PbInSeI (R3m) by r2SCAN+rVV10 -> theoretical least direct gap with spin-orbit coupling 0.43 eV